Computed values

According to DFT-r2SCAN, alpha-LaS<sub>2</sub> has a 50 K vibrational entropy of 9.0 J/(mol K), a 100 K vibrational entropy of 30.6 J/(mol K), a 200 K vibrational entropy of 68.4 J/(mol K), a 298 K vibrational entropy of 95.1 J/(mol K), a 600 K vibrational entropy of 145.2 J/(mol K) and a 1000 K vibrational entropy of 183.0 J/(mol K).

According to r²SCAN+rVV10, Eu2AsBr (R-3m) has an E<sub>hull</sub> of 0.0 meV/atom, a cohesion energy of 4.16 eV atom⁻¹, a DOS(E<sub>F</sub>) of 0.32 per eV per atom, a band-structure Sommerfeld coefficient γ<sub>band</sub> of 3.04 mJ/(mol K²) and a theoretical density of 6.44 g/cc.

At the PBEsol+DMFT level, TaNb<sub>2</sub>Si<sub>2</sub> (P4/mbm, no. 127) (biaxial ε<sub>∥</sub> = -0.8%, (110) plane) shows a Sommerfeld coefficient γ of 8.210 mJ/(mol K²).

At the DFT-r2SCAN level, Y<sub>3</sub>Pt<sub>4</sub>Ge<sub>6</sub> (P2<sub>1</sub>/m, no. 11) shows an E<sub>hull</sub> of 0.0 meV/atom, a cohesion energy of 5.43 eV atom⁻¹, a DOS(E<sub>F</sub>) of 0.34 per eV per atom, a band-structure Sommerfeld coefficient γ<sub>band</sub> of 10.4 mJ/(mol K²), a theoretical density of 9.96 g/cc and a formation energy with SOC of -0.934 eV atom⁻¹.

According to PBEsol+DMFT, TiWSi (Pnma) has a Sommerfeld coefficient γ of 4.005 mJ/(mol K²).

According to DFT-r2SCAN, Pd<sub>4</sub>Cu<sub>5</sub>Au (P4/mmm, no. 123) has an E<sub>hull</sub> of 14 meV/atom, a cohesion energy of 4.05 eV atom⁻¹, a DOS(E<sub>F</sub>) of 0.28 per eV per atom, a band-structure Sommerfeld coefficient γ<sub>band</sub> of 6.6 mJ/(mol K²), a theoretical density of 11.6 g/cc and a formation energy with SOC of -0.127 eV atom⁻¹.

At the DFT-r2SCAN level, Y<sub>4</sub>Pt<sub>3</sub>Ag (R-3m, no. 166) shows an E<sub>hull</sub> of 50 meV/atom, a cohesion energy of 5.60 eV atom⁻¹, a DOS(E<sub>F</sub>) of 0.58 per eV per atom, a band-structure Sommerfeld coefficient γ<sub>band</sub> of 10.88 mJ/(mol K²), a theoretical density of 10.03 g/cc and a formation energy with SOC of -1.027 eV atom⁻¹.

According to r²SCAN+U, Ni<sub>2</sub>NbBO<sub>6</sub> (Pnma, no. 62) has a 50 K vibrational entropy of 5 J/(mol K), a 100 K vibrational entropy of 27 J/(mol K), a 200 K vibrational entropy of 90 J/(mol K), a 298 K vibrational entropy of 149 J/(mol K), a 600 K vibrational entropy of 289 J/(mol K) and a 1000 K vibrational entropy of 407 J/(mol K).

At the DFT-r2SCAN level, ZrTiFe4 (P-3m1) shows an E<sub>hull</sub> of 12 meV/atom, a cohesion energy of 5.04 eV atom⁻¹, a DOS(E<sub>F</sub>) of 0.54 per eV per atom, a band-structure Sommerfeld coefficient γ<sub>band</sub> of 7.68 mJ/(mol K²) and a theoretical density of 7.09 g/cc.

According to DFT-r2SCAN, BaMgIn<sub>2</sub>Ga<sub>2</sub> (P-3m1, no. 164) has an E<sub>hull</sub> of 96 meV/atom, a cohesion energy of 2.72 eV atom⁻¹, a DOS(E<sub>F</sub>) of 0.50 per eV per atom, a band-structure Sommerfeld coefficient γ<sub>band</sub> of 7.08 mJ/(mol K²) and a theoretical density of 5.62 g/cc.

According to PBEsol+DMFT, MgNi<sub>2</sub>Al (P4/mmm, no. 123) has a Sommerfeld coefficient γ of 5.592 mJ/(mol K²).

According to PBEsol+DMFT, MoOBr<sub>2</sub>I<sub>2</sub> (C2/m, no. 12) (biaxial ε<sub>∥</sub> = +0.75%, (001) plane) has a Sommerfeld coefficient γ of 4.230 mJ/(mol K²).

At the PBEsol+DMFT level, Co<sub>4</sub>Ni<sub>3</sub>Al (P2/m, no. 10) shows a Sommerfeld coefficient γ of 103.92 mJ/(mol K²).

According to DFT-r2SCAN, the NiSn intermetallic has a relative formation volume ΔV<sub>f</sub>/V<sub>elements</sub> of -10.73 %, an enthalpy of formation of -52.64 kJ/mol and an E(compound) − E(competing phases) of -3.68 kJ/mol.

At the DFT-r2SCAN level, Zr<sub>2</sub>AuGa (P4/mmm, no. 123) shows an E<sub>hull</sub> of 122 meV/atom, a cohesion energy of 4.95 eV atom⁻¹, a DOS(E<sub>F</sub>) of 0.93 per eV per atom, a band-structure Sommerfeld coefficient γ<sub>band</sub> of 8.72 mJ/(mol K²), a theoretical density of 9.76 g/cc and a formation energy with SOC of -0.565 eV atom⁻¹.

At the PBEsol+DMFT level, Ta4VC2N3 (P3m1) shows a Sommerfeld coefficient γ of 12.32 mJ/(mol K²).